DFT results

crystal & space group & theory & Frohlich mass (hole) [m_e] & Frohlich mass (electron) [m_e] \\
\hline
otavite (CdCO3) & R-3c & DFT (r2SCAN) & 2.0 & 0.64 \\
Ruddlesden-Popper barium orthostannate & I4/mmm & DFT (r2SCAN) & 2.0 & 0.40 \\